Calculations on V(Hf) in orthorhombic hafnium oxide (HfO2) (space group Pca2_1, No. 29) with hybrid DFT (HSE06) (remark: the host may rearrange around v_Hf(-1); v_Hf can rearrange into a lower defect) yield a net spin moment at charge -1 of 1 Bohr magnetons.